Calculated properties

According to Stillinger-Weber (force field), monoclinic HgS [Cm, #8] has a cell volume (Z = 12) of 603.1 Å³.
At the DFT-PBEsol level, orthorhombic Hf2N2Te [Immm, #71] shows a cell volume of 189.0 Å³, a number of formula units Z of 2 and a volume per atom of 18.90 Å³.
At the r2SCAN+D4 level, cubic In2O [Pn-3m, #224] shows a unit cell volume of 126.1 Å³ and a number of atoms in the cell of 6.
According to DFT-r2SCAN, tetragonal CoMn8 [I4/mmm, #139] (remark: not the ground state; doubtful) has a unit-cell volume (Z = 2) of 186.8 Å³.
According to DFT-r2SCAN, rhombohedral Sc5Pt4Hg [R-3m, #166] has a cell volume (hexagonal axes) of 551.7 Å³, a number of formula units Z of 3 and a volume per atom of 18.39 Å³.
At the optB86b-vdW level, trigonal MgZn2Sb2 [P-3m1, #164] shows a unit cell volume of 117.8 Å³, a number of atoms in the cell of 5 and a volume per atom of 23.55 Å³.
According to DFT-HSE06, tetragonal Au2MoO4 [I4_1/amd, #141] has a unit cell volume (Z = 4) of 653.0 Å³.
At the DFT-r2SCAN level, SrCaPd2As2 [P-3m1] shows a volume of the conventional unit cell of 135.2 Å³ and a number of atoms in the cell of 6.
At the DFT-r2SCAN level, Ni4MnO8 [C2/m] shows a unit cell volume of 258.7 Å³ and a number of atoms in the cell of 26.
According to PET-MAD-S 1.6+D3(BJ) (machine-learned potential), In7GaSb8 [P-4m2] has a cell volume (16 atoms) of 538.4 Å³.
At the DFT-r2SCAN level, orthorhombic Sc2Ni3P4 [Cmce, #64] shows a unit cell volume (Z = 4) of 483.8 Å³.
At the DFT-r2SCAN level, tetragonal LaMnFeP2 [I-4m2, #119] shows a volume of the unit cell (Z = 2) of 174.5 Å³.
At the rev-vdW-DF2 level, orthorhombic Zn2CrS4 [Fmm2, #42] shows a unit cell volume (Z = 4) of 609.0 Å³.
At the SevenNet-l3i5 (machine-learned potential) level, monoclinic ordered Mg0.125Cd0.25Zn0.625O [Pm, #6] shows a unit cell volume of 214.7 Å³, a number of atoms in the cell of 16 and a volume per atom of 13.42 Å³.
At the r2SCAN+rVV10 level, rhombohedral NiMnFeNbO6 [R3, #146] shows a volume of the conventional unit cell (hexagonal axes) of 317.7 Å³ and a number of atoms in the cell of 30.
According to PBE+D3(BJ), monoclinic Sn2S3Se [C2/m, #12] has a volume of the conventional unit cell of 556.7 Å³, a number of formula units Z of 4 and a volume per atom of 23.20 Å³.
According to r2SCAN+rVV10, monoclinic SnIrO4 [P2_1/c, #14] has a cell volume V of 270.2 Å³ and a number of formula units Z of 4.
According to PBE+D3(BJ), AlB5N5As [P1] (remark: doubtful: it relaxed to a cell whose proportions differ from the given one's by over 8%) has a unit cell volume of 147.3 Å³ and a number of formula units Z of 1.
According to MACE-MPA-0 (machine-learned potential), trigonal Sc6O [P-31m, #162] has a conventional cell volume (7 atoms) of 144.7 Å³ and a volume per atom of 20.67 Å³.
At the DFT-r2SCAN level, tetragonal Hf3Ru2Pd [P4/mmm, #123] shows a unit cell volume (6 atoms) of 103.8 Å³ and a volume per atom of 17.29 Å³.
According to DFT-PBEsol, SrMgPt2Ga4 [Amm2] has a volume of the unit cell of 296.2 Å³ and a number of formula units Z of 2.
At the DFT-r2SCAN level, orthorhombic HgS2 [Pnnm, #58] shows a volume of the unit cell of 153.1 Å³ and a number of atoms in the cell of 6.
At the DFT-r2SCAN level, monoclinic Pt3Se4 [C2/m, #12] shows a unit-cell volume (14 atoms) of 282.5 Å³ and a volume per atom of 20.18 Å³.
According to LAK, cubic Ti4CoIr3Sb4 [P-43m, #215] has a conventional cell volume (Z = 1) of 229.9 Å³.
According to DFT-PBE, tetragonal Pb2TaSnO6 [P4/mmm, #123] has a unit cell volume of 142.3 Å³ and a number of formula units Z of 1.
At the r2SCAN+U+rVV10 level, PbTiO2 [I-4m2] shows a unit cell volume (Z = 2) of 147.7 Å³.
At the r2SCAN+rVV10 level, tetragonal Ag2CuIn [I4/mmm, #139] shows a cell volume V (8 atoms) of 132.8 Å³.
According to DFT-r2SCAN, tetragonal YMn2P2 [I4/mmm, #139] has a unit cell volume of 161.0 Å³ and a number of formula units Z of 2.
According to DFT-r2SCAN, apatite-type Sr5V3O12Cl has a unit cell volume of 660.2 Å³ and a number of formula units Z of 2.
At the DFT-PBEsol level, rhombohedral ordered CaPtSi0.75Ge0.25 [R3, #146] shows a volume of the conventional unit cell (hexagonal axes, 36 atoms) of 764.3 Å³.
At the DFT (LDA) level, HfAu2Al [Fm-3m] shows a unit cell volume of 274.2 Å³ and a number of formula units Z of 4.
At the DFT (LDA) level, rhombohedral CsAsS2 [R-3m, #166] shows a conventional cell volume (hexagonal axes, Z = 3) of 291.1 Å³.